Simulation summary

1. AgSbTeO6 (space group P-31c): DFT (r2SCAN) Fröhlich coupling constant for electrons 1.42, large-polaron binding energy Ep (electrons) 68.7 meV, electron large-polaron effective mass 0.444 m0